{"compound": "Au₂AlSn", "space_group": "P2₁/m", "method": "r2SCAN meta-GGA", "unit cell volume [Å³]": 155.1, "number of formula units Z": 2}
{"compound": "Ca₂DyPt₇P₃", "space_group": "I4̄m2", "method": "r2SCAN meta-GGA", "unit cell volume (26 atoms) [Å³]": 454.7}
{"compound": "Mg₁₀Ge₂Sb₂Te₃", "space_group": "C2", "method": "GGA-PBE", "unit cell volume [Å³]": 986.0, "number of formula units Z": 2, "volume per atom [Å³]": 29.00}
{"compound": "beta-cristobalite SiO₂", "space_group": "I4̄2d", "method": "r2SCAN meta-GGA", "unit cell volume (Z = 4) [Å³]": 180.4}
{"compound": "BaMg2O3", "space_group": "Immm", "method": "r²SCAN+D3(BJ)", "unit cell volume [Å³]": 156.6, "number of atoms in the cell": 12}
{"compound": "Ti₂AlN", "space_group": "P6₃/mmc", "method": "HSE06 hybrid DFT", "unit cell volume (Z = 2) [Å³]": 103.0}
{"compound": "CaTlGa", "space_group": "P6̄m2", "method": "GGA-PBE", "unit cell volume (Z = 2) [Å³]": 153.7, "volume per atom [Å³]": 25.61}
{"compound": "Hf₂MnNi₂", "space_group": "Immm", "method": "MACE-MPA-0 (machine-learned potential)", "unit cell volume [Å³]": 156.5, "number of atoms in the cell": 10}
{"compound": "Y2V2O7", "space_group": "Fd-3m", "method": "r²SCAN+U", "unit cell volume (Z = 8) [Å³]": 1001, "volume per atom [Å³]": 11.37}
{"compound": "Ag₃IF₃", "space_group": "C2/m", "method": "r2SCAN meta-GGA", "unit cell volume (Z = 4) [Å³]": 533.1}
{"compound": "GeSiC₂", "space_group": "P4̄m2", "method": "GGA-PBE", "unit cell volume [Å³]": 45.28, "number of formula units Z": 1, "volume per atom [Å³]": 11.32}
{"compound": "LaVF₇", "space_group": "P2₁/c", "method": "r²SCAN+U+rVV10", "unit cell volume [Å³]": 491.0, "number of formula units Z": 4}
{"compound": "Ti₂LiSb₃", "space_group": "P4̄m2", "method": "OFR2", "unit cell volume (Z = 1) [Å³]": 119.7}
{"compound": "Lu₂ZrF₁₀", "space_group": "Pmma", "method": "r2SCAN meta-GGA", "unit cell volume (Z = 2) [Å³]": 471.4}
{"compound": "cubic Pb₂ScNbO₆", "space_group": "Fm3̄m", "method": "GGA-PBEsol", "unit cell volume [Å³]": 531.4, "number of formula units Z": 4}
{"compound": "BeSiN₂", "space_group": "P4₁2₁2", "method": "HSE06 hybrid DFT", "unit cell volume [Å³]": 137.6, "number of formula units Z": 4}
{"compound": "MgYCuP₂", "space_group": "Cm", "method": "HSE06 hybrid DFT", "unit cell volume (Z = 2) [Å³]": 189.8}
{"compound": "Mn₈Cu₃Ga₅", "space_group": "P4/mmm", "method": "r2SCAN meta-GGA", "unit cell volume [Å³]": 220.3, "number of formula units Z": 1}
{"compound": "LiAgB2Se4", "space_group": "I-4", "method": "vdW-DF3-opt1", "unit cell volume [Å³]": 288.8, "number of formula units Z": 2}
{"compound": "TlAuF₄", "space_group": "I4/mcm", "method": "r2SCAN meta-GGA", "unit cell volume (Z = 4) [Å³]": 442.8, "volume per atom [Å³]": 18.45}
{"compound": "zinc-blende CdTe", "method": "GGA-PBE", "unit cell volume (8 atoms) [Å³]": 286.8, "volume per atom [Å³]": 35.85}
{"compound": "TiNiCu", "space_group": "I4mm", "method": "r²SCAN+rVV10", "unit cell volume [Å³]": 75.00, "number of formula units Z": 2}
{"compound": "Sc₃CrO₆", "space_group": "R3̄", "method": "GGA-PBEsol", "unit cell volume (hexagonal axes) [Å³]": 669.6, "number of atoms in the cell": 60}
{"compound": "KAlSnSb₂", "space_group": "P3m1", "method": "r²SCAN+rVV10", "unit cell volume (5 atoms) [Å³]": 167.8, "volume per atom [Å³]": 33.57}